DFT results

## cubic Nb3AlC (niobium aluminum carbide) [Pm-3m, #221]
DFT-r2SCAN results
lowest zone-center optical phonon frequency (negative if imaginary): 155.7 cm^-1

## CaFe4O6 [Cmcm]
DFT-HSE06 results
largest absolute integrated magnetization in any Fe atomic sphere: 3.92 μ_B

## rhombohedral MnHf(SO4)3 [R3c, #161]
r²SCAN+U results
rms thermal displacement of O atoms parallel to c at 298 K: 0.147 Å
square root of the mean-square displacement (MSD) of O along an axis normal to c at 298 K: 0.154 Å

## Rb2TiO3 [Cmce]
DFT-r2SCAN results
ε∞ (polaron model input): 2.85
static dielectric constant used in the polaron calculation: 7.8
average LO phonon energy: 38 meV